Simulation summary

Compound; Space group; Method; Incompressibility [GPa]
C26H30Cl2F2N4O2Pd; P-1, No. 2; r²SCAN+rVV10; 13
Sc6NiBi2; P-62m, No. 189; DFT (r2SCAN); 72
Ti3CuAl2; P4/mmm, No. 123; MACE-MPA-0 (machine-learned potential); 125
VCo2Si; Fm-3m, No. 225; DFT-PBEsol; 239